Computed values

At the r2SCAN with spin–orbit coupling level, p-type conduction in GaSe2 (P1, triclinic) (remark: The undoped crystal's own electrons and holes change the coefficient by 10 μV/K or more up to 10¹⁸ per cm³ at 900 K, and the second set's often at heavier doping and lower temperature too. Those values hang on the gap, and on giving electrons and holes the same relaxation time. r2SCAN usually makes a gap too narrow. HSE06 gives these bands a gap of 1.57 eV) shows a Seebeck coefficient at 600 K (doping 1e+18 per cm³) of 673 μV/K, a Seebeck coefficient at 600 K (doping 1e+19 per cm³) of 475 μV/K, a Seebeck coefficient at 600 K (doping 1e+20 per cm³) of 280 μV/K and a Seebeck coefficient at 600 K (doping 1e+21 per cm³) of 109 μV/K.